DFT results

LiNbO3-type magnesium titanate (MgTiO3) (space group R3c, rhombohedral); DFT-r2SCAN; isochoric heat capacity (50 K) 4.5 J/(mol K); isochoric heat capacity (100 K) 25.5 J/(mol K); isochoric heat capacity (200 K) 68.0 J/(mol K); isochoric heat capacity (298 K) 91.0 J/(mol K); isochoric heat capacity (600 K) 114.5 J/(mol K); isochoric heat capacity (1000 K) 121.0 J/(mol K); vs expt.: MgTiO3 (R-3): heat capacity = 91.9 J/(mol K) (298 K)
palladium phosphide sulfide (PdPS) (space group Pbcn, orthorhombic); r2SCAN+rVV10; isochoric heat capacity (50 K) 12.3 J/(mol K); isochoric heat capacity (100 K) 30.9 J/(mol K); isochoric heat capacity (200 K) 54.0 J/(mol K); isochoric heat capacity (298 K) 63.6 J/(mol K); isochoric heat capacity (600 K) 71.7 J/(mol K); isochoric heat capacity (1000 K) 73.8 J/(mol K)